Simulation summary

Within r2SCAN, RbKTa2O6 in No. 160 is found to have a clamped-ion permittivity ε_∞ computed with the r2SCAN functional of 4.85.

Within r2SCAN, YAl3O6 in C2/c is found to have a clamped-ion permittivity ε_∞ computed with the r2SCAN functional of 3.26.

Zn3AsI3 in No. 25 was studied in r2SCAN, where its clamped-ion permittivity ε_∞ computed with the r2SCAN functional equals 5.68.

Within r2SCAN, C4S2F12 in No. 14 is found to have a clamped-ion permittivity ε_∞ computed with the r2SCAN functional of 2.22.